Calculated properties

We ran r²SCAN on Ga3Ni8Sn10Zn3 [R3m] and found that its conventional cell volume (hexagonal axes) is 1280 Å³ and its number of atoms in the cell is 72.
When Sr2Cu(HSeO3)2(SeO3)2 [P-1] is calculated with r2SCAN+U, the conventional cell volume is 299.5 Å³ and the number of atoms in the cell is 21.
We ran HSE06 on Ag2CdGeS3Te [Pc] and found that its conventional cell volume is 406.8 Å³ and its number of formula units Z is 2.
When CaGePt [Pnma] is calculated with r²SCAN, the conventional cell volume (12 atoms) is 235.3 Å³.
When AlGaN2 [R-3m] is calculated with GGA-PBE, the conventional cell volume (hexagonal axes, 12 atoms) is 109.1 Å³ and the volume per atom is 9.090 Å³.
We ran HSE06 on Au3Cu4Rh [I4/mmm] and found that its conventional cell volume is 227.8 Å³ and its number of atoms in the cell is 16.
When AgCuMg4 [P4/mmm] is calculated with r²SCAN, the conventional cell volume (Z = 1) is 110.4 Å³.
We ran GGA-PBEsol on GaLi3 [Fm-3m] and found that its conventional cell volume is 248.0 Å³ and its number of formula units Z is 4.